DFT results

1. thallium cobalt fluoride Tl₂CoF₄ (I4/mmm, No. 139): r2SCAN cell volume (Z = 2) 234.8 Å³, volume per atom 16.77 Å³
2. Ti-Cr-Mo compound Ti₂Cr₃Mo (R-3m, No. 166): OFR2 unit cell volume (hexagonal axes) 249.9 Å³, number of formula units Z 3
3. BiTaO4 (Cmmm): MACE-MPA-0 (machine-learned potential) unit cell volume (12 atoms) 174.7 Å³
4. Y₆N₅F (C2/m, No. 12): SevenNet-0 (machine-learned potential) unit-cell volume (Z = 2) 356.0 Å³
5. Ni-Pt compound Ni₉Pt (P4/nmm, No. 129): r2SCAN volume of the unit cell (Z = 2) 222.6 Å³
6. niobium manganese nitride NbMnN (I-4m2, No. 119): MACE-MPA-0 (machine-learned potential) conventional cell volume (Z = 4) 149.3 Å³, volume per atom 12.44 Å³
7. BiBa₃BO₃ (P-42₁m, No. 113): r2SCAN+rVV10 volume of the unit cell (16 atoms) 392.8 Å³, volume per atom 24.55 Å³
8. Co-Ni-Au compound Co₄NiAu (P4/mmm, No. 123): r2SCAN unit cell volume 72.22 Å³, number of atoms in the cell 6
9. Co₄RuMnSc₂C₂ (I4/mmm, No. 139): PBEsol unit-cell volume (20 atoms) 224.3 Å³, volume per atom 11.22 Å³
10. CoScSiC (Pmc2₁, No. 26): MACE-MPA-0 (machine-learned potential) volume of the conventional unit cell (24 atoms) 320.1 Å³
11. silver barium nitride Ag₄BaN₂ (I4₁/amd, No. 141): PBE conventional cell volume 551.7 Å³, number of formula units Z 4, volume per atom 19.70 Å³
12. Li-Mg compound Li₅Mg₃ (Cmmm, No. 65): PET-OMAD-S (machine-learned potential) unit-cell volume (Z = 2) 318.2 Å³, volume per atom 19.89 Å³
13. TaCaNO₂ (P4mm, No. 99): PBEsol cell volume 65.32 Å³, number of atoms in the cell 5
14. Na-Ca-Cd-Bi compound NaCaCdBi (F-43m, No. 216): PET-OMAD-S (machine-learned potential) conventional cell volume (Z = 4) 437.0 Å³
15. Ti-Ir-Cu compound Ti₆IrCu (I4/mmm, No. 139): r2SCAN unit cell volume (16 atoms) 252.0 Å³
16. cesium potassium manganese fluoride CsKMnF₄ (I4mm, No. 107): r2SCAN+U volume of the conventional unit cell (14 atoms) 257.2 Å³
17. Au-Ag-In-Sn compound Au₂Ag₇In₂Sn (Amm2, No. 38): PBE unit cell volume (24 atoms) 477.7 Å³
18. alpha-cristobalite SiO₂: r2SCAN0 unit-cell volume (12 atoms) 172.6 Å³
19. tin oxide SnO₂ (I-42d, No. 122): MACE-MPA-0 (machine-learned potential) conventional cell volume (12 atoms) 275.3 Å³
20. NaLiTe2 (P63/mmc): PET-OMAD-S (machine-learned potential) unit cell volume 218.2 Å³, number of atoms in the cell 8
21. Sn₃InC₃N (Pm, No. 6): LDA volume of the conventional unit cell (8 atoms) 121.7 Å³
22. Ca2Ni6Cu (R-3m): PBE unit cell volume (hexagonal axes) 783.5 Å³, number of atoms in the cell 54
23. Hf-Ti-Cu compound HfTi₂Cu₃ (P-3m1, No. 164): r2SCAN unit cell volume 91.38 Å³, number of formula units Z 1, volume per atom 15.23 Å³
24. scandium rhenium carbide ScReC₂ (P6₃/mmc, No. 194): r2SCAN unit cell volume 85.60 Å³, number of atoms in the cell 8